Simulation summary

Q: What does AM05 give for Ag$_{5}$Al (P4/mmm, #123) (under 3 GPa)?
A: The DOS within ~0.2 eV of E$_{F}$ is 0.281 states/eV per atom.